At the r2SCAN level, FeNiRhIr (Pmm2, no. 25) shows a formation energy from the elements of -0.08 eV atom⁻¹. At the r2SCAN level, Yb2Pt (Pnma, no. 62) shows a formation energy from the elements of -0.99 eV atom⁻¹. At the r2SCAN+SOC level, Ta5MoCN5 (P3m1, no. 156) shows a formation energy from the elements of -1.01 eV atom⁻¹. According to r2SCAN+rVV10, LiZr3Se6 (P-3m1) has a formation energy from the elements of -1.57 eV atom⁻¹.